Calculated properties

| Crystal | Symmetry | Theory | Remark | Lattice thermal conductivity κ_L along c at 300 K [W/mK] |
|---|---|---|---|---|
| CuTl2PS2 | I-4m2 | GGA-PBEsol | doubtful; metallic, and in good metals electrons carry most of the heat; the lattice part leaves out scattering by electrons, so may be too high | 2.984 |